First-principles data

r2SCAN meta-GGA gives LaTaO4 (P21/c, no. 14) a volume of the unit cell (72 atoms) of 982.8 Å³.
rVV10 predicts that B2Al4N3Sb3 (P3m1) has a cell volume V (Z = 1) of 201.5 Å³.
PET-MAD-S 1.6 (machine-learned potential) predicts that NaAuTe (F-43m) has a unit cell volume (12 atoms) of 298.8 Å³ and a volume per atom of 24.90 Å³.
DFT (PBEsol) gives FeCoNi (P3m1, no. 156) a unit cell volume of 31.91 Å³, a number of formula units Z of 1 and a volume per atom of 10.64 Å³.
PET-OMat-S (machine-learned potential) predicts that Ta3Nb2WC6 (P-62m, no. 189) has a unit cell volume of 137.5 Å³ and a number of formula units Z of 1.
Stillinger-Weber (force field) gives ordered Hg0.25Cd0.75S0.75Se0.25 (P3m1, no. 156) a unit-cell volume of 204.7 Å³, a number of atoms in the cell of 8 and a volume per atom of 25.59 Å³.
PET-OMAD-S (machine-learned potential) predicts that Mg2HfTiN4 (P2/m, no. 10) has a unit-cell volume of 83.31 Å³ and a number of formula units Z of 1.
GFN1-xTB (tight binding) gives HfZrV6N8 (Fmmm, no. 69) a cell volume V of 554.3 Å³ and a number of formula units Z of 4.